Calculated properties

According to r2SCAN, Gd2BeB2C2 (Cmmm) has a density of 6.65 g/cm³, an energy above competing phases of 55 meV/atom, a cohesive energy of 6.07 eV/atom and a states at Fermi level of 0.30 per eV per atom.

According to r2SCAN, AuRa₃Li (No. 187) has a volume of 49.4 Å³/atom.

According to r2SCAN, Ag₃AsO₄ (No. 218) has a density of 6.64 g/cm³ and a cohesive energy of 3.60 eV/atom. In the lab, Ag3AsO4 (P-43n) shows a density of 6.657 g/cm³ (298 K).

At the r2SCAN level, rock salt AgBr (No. 225) shows a theoretical band gap of 1.26 eV. In experiments on it, the band gap is 2.7 eV (indirect).

According to rSCAN, NbTa₂B₆ (No. 166) (remark: doubtful) has a density of states within about 0.4 eV of the Fermi level of 0.307 states/eV per atom.

At the HSE06 level, ZrB₂O₄F₂ (No. 42) shows a static dielectric constant of 7.1.

According to GFN1-xTB (tight binding), beta1-Ni₃Si has a lowest optical phonon at the zone centre (negative if imaginary) of -43.26 cm⁻¹.

According to r2SCAN, the (100) face of In₅PAs₄ (No. 119) (6.5 Å film) has a theoretical smallest direct gap of 1.124 eV.